At the r2SCAN+rVV10 level, Rb2CoS2 (Ibam) (at 300 K) shows a median vg (heat carriers, lowest-κ direction) of 1.3 km/s and a median lifetime of heat-carrying phonons along the direction of lowest thermal conductivity of 8.2 ps.
At the r2SCAN+rVV10 level, TiAt₂ (P-3m1, No. 164) (at 300 K) shows a median vg (heat carriers, lowest-κ direction) of 0.58 km/s and a median lifetime of heat-carrying phonons along the direction of lowest thermal conductivity of 23 ps.
At the r2SCAN+rVV10 level, BaGaAlSe4 (P4/nbm) (at 600 K) shows a median group velocity vg of the heat carriers in the direction of maximum thermal conductivity of 1.6 km/s and a median phonon lifetime (heat-carrying modes, κ_max direction) of 4.6 ps.
According to r2SCAN+U, BaMoSbO₆ (P312, No. 149) (at 600 K) has a median group velocity vg of the heat carriers in the direction of maximum thermal conductivity of 2.0 km/s and a median phonon lifetime (heat-carrying modes, κ_max direction) of 2.7 ps.